Simulation summary

Q: What does PET-MAD, harmonic, on a structure that the potential relaxed and DFT didn't give for Lu₂Zn₂O₅ (No. 12)?
A: The upper-to-lower edge frequency ratio of the lowest phonon band gap (machine-learning potential, 1 if no gap) is 1, the zero-point energy from a machine-learned potential is 55.9 meV/atom and the vibrational entropy at 298 K by a learned potential is 211.5 J/(mol K).

Q: What does r²SCAN give for antiperovskite La₃SnC?
A: The E above hull is 0.0 meV/atom, the energy of cohesion is 5.15 eV atom⁻¹, the total DOS at the Fermi energy is 0.48 per eV per atom, the unenhanced Sommerfeld coefficient γ is 5.70 mJ/(mol K²), the mass density is 6.38 g/cm3 and the formation enthalpy with spin-orbit coupling is -0.618 eV atom⁻¹.

Q: What does r²SCAN give for Ca₂Cu₃Si (No. 8)?
A: The E above hull is 48 meV/atom, the energy of cohesion is 3.68 eV atom⁻¹, the total DOS at the Fermi energy is 0.44 per eV per atom, the unenhanced Sommerfeld coefficient γ is 6.18 mJ/(mol K²) and the mass density is 4.52 g/cm3.

Q: What does PBEsol+DMFT give for ScRh₂Si₂ (No. 139)?
A: The Sommerfeld constant is 5.615 mJ/(mol K²).

Q: What does r²SCAN give for Au₂Zn₈In (No. 12)?
A: The E above hull is 109 meV/atom, the energy of cohesion is 1.94 eV atom⁻¹, the total DOS at the Fermi energy is 0.24 per eV per atom, the unenhanced Sommerfeld coefficient γ is 6.3 mJ/(mol K²), the mass density is 9.28 g/cm3 and the formation enthalpy with spin-orbit coupling is -0.039 eV atom⁻¹.

Q: What does r²SCAN give for TaNb₃Mo (No. 2)?
A: The E above hull is 16 meV/atom, the energy of cohesion is 6.64 eV atom⁻¹, the total DOS at the Fermi energy is 1.11 per eV per atom, the unenhanced Sommerfeld coefficient γ is 13.10 mJ/(mol K²), the mass density is 10.55 g/cm3 and the formation enthalpy with spin-orbit coupling is -0.067 eV atom⁻¹.

Q: What does PET-OMAD-S (machine-learned potential) give for Mg₂AsN₃ (No. 36)?
A: The lowest zone-center optical phonon frequency (negative if imaginary) is 173.4 cm^-1, the mean linear thermal expansivity at room temperature is 4.197 ×10⁻⁶ K⁻¹, the Grüneisen γ(300 K) is 0.694, the Cp at room temperature is 105.66 J/(mol K) and the 298.15 K entropy is 89.40 J/(mol K).

Task: estimate the r2SCAN+rVV10 result for Y6BiAs2Te3 (C2/m).
Answer: E above hull 20 meV/atom, energy of cohesion 5.15 eV atom⁻¹, total DOS at the Fermi energy 0.33 per eV per atom, unenhanced Sommerfeld coefficient γ 9.2 mJ/(mol K²), mass density 6.33 g/cm3 and formation enthalpy with spin-orbit coupling -1.622 eV atom⁻¹

Task: estimate the r²SCAN result for TlPO₃ (No. 14).
Answer: heat capacity at constant volume (50 K) 35.5 J/(mol K), heat capacity at constant volume (100 K) 51.0 J/(mol K), heat capacity at constant volume (200 K) 72.5 J/(mol K), heat capacity at constant volume (298 K) 87.0 J/(mol K), heat capacity at constant volume (600 K) 109.0 J/(mol K) and heat capacity at constant volume (1000 K) 118.0 J/(mol K)

Q: What does r²SCAN give for ScIr₂Si₂ (No. 129)?
A: The E above hull is 26 meV/atom, the energy of cohesion is 6.55 eV atom⁻¹, the total DOS at the Fermi energy is 0.44 per eV per atom, the unenhanced Sommerfeld coefficient γ is 5.15 mJ/(mol K²), the mass density is 10.2 g/cm3 and the formation enthalpy with spin-orbit coupling is -1.020 eV atom⁻¹.

Q: What does r²SCAN give for rock-salt KF?
A: The phonon contribution to the entropy (T = 50 K) is 5.4 J/(mol K), the phonon contribution to the entropy (T = 100 K) is 20.8 J/(mol K), the phonon contribution to the entropy (T = 200 K) is 47.6 J/(mol K), the phonon contribution to the entropy (T = 298 K) is 65.8 J/(mol K), the phonon contribution to the entropy (T = 600 K) is 99.6 J/(mol K) and the phonon contribution to the entropy (T = 1000 K) is 124.8 J/(mol K).
Measurements on KF (Fm-3m) find a standard entropy of 66.6 J/(mol K) (298 K).

Task: estimate the PBEsol+DMFT result for BaNi₂Ga₅ (No. 71).
Answer: Sommerfeld constant 6.336 mJ/(mol K²)

Q: What does r²SCAN give for Rb₂SrV₄O₁₂ (No. 125)?
A: The phonon contribution to the entropy (T = 50 K) is 68 J/(mol K), the phonon contribution to the entropy (T = 100 K) is 175 J/(mol K), the phonon contribution to the entropy (T = 200 K) is 352 J/(mol K), the phonon contribution to the entropy (T = 298 K) is 483 J/(mol K), the phonon contribution to the entropy (T = 600 K) is 762 J/(mol K) and the phonon contribution to the entropy (T = 1000 K) is 988 J/(mol K).

Q: What does r²SCAN give for YVOSe₂ (No. 12)?
A: The heat capacity at constant volume (50 K) is 29.0 J/(mol K), the heat capacity at constant volume (100 K) is 67.5 J/(mol K), the heat capacity at constant volume (200 K) is 101.0 J/(mol K), the heat capacity at constant volume (298 K) is 112.5 J/(mol K), the heat capacity at constant volume (600 K) is 121.5 J/(mol K) and the heat capacity at constant volume (1000 K) is 123.5 J/(mol K).

Task: estimate the r²SCAN result for Ti₄CoPd₃ (No. 123).
Answer: E above hull 31 meV/atom, energy of cohesion 4.96 eV atom⁻¹, total DOS at the Fermi energy 0.85 per eV per atom, unenhanced Sommerfeld coefficient γ 16.08 mJ/(mol K²) and mass density 7.92 g/cm3

Task: estimate the r²SCAN result for Ca₃Ir₄Si₄ (No. 217).
Answer: E above hull 0.0 meV/atom, energy of cohesion 5.82 eV atom⁻¹, total DOS at the Fermi energy 0.46 per eV per atom, unenhanced Sommerfeld coefficient γ 11.8 mJ/(mol K²), mass density 8.14 g/cm3 and formation enthalpy with spin-orbit coupling -0.953 eV atom⁻¹